First-principles data

| Crystal | Symmetry | Method | Elastic stiffness constant C11 [GPa] | Elastic stiffness constant C12 [GPa] | Elastic stiffness constant C13 [GPa] | Elastic stiffness constant C22 [GPa] | Elastic stiffness constant C23 [GPa] | Elastic stiffness constant C33 [GPa] |
|---|---|---|---|---|---|---|---|---|
| Ag2ZnF4 | Pbam | r2SCAN meta-GGA | 166 | 72.4 | 73.0 | 66.2 | 45.0 | 99.8 |